crystal  system  theory  lowest optical phonon frequency at Γ (imaginary shown as negative) [cm^-1]
gamma′-tetracobalt nitride  +2% uniaxial strain along [111], other dimensions held  DFT-PBEsol  99.99